Simulation summary

[r2SCAN meta-GGA] AgIn3Te4 [P-4m2]: band gap E_g neglecting spin-orbit coupling (r2SCAN) = 0.18 eV
[r2SCAN meta-GGA] Ba2Au3ZnIn4 [P-4m2]: Au–In nearest-neighbor distance = 2.78 Å, Zn–In nearest-neighbor distance = 2.78 Å, Ba–In nearest-neighbor distance = 3.66 Å
[r2SCAN meta-GGA] Zr3NiO [Cmcm, no. 63]: elastic stiffness constant C44 = 50.2 GPa, elastic stiffness constant C55 = 84.4 GPa, elastic stiffness constant C66 = 77.7 GPa
[r2SCAN meta-GGA] ordered Y5Ge1.5Si1.5 [P-62m, no. 189]: cell volume per atom = 25 Å³ per atom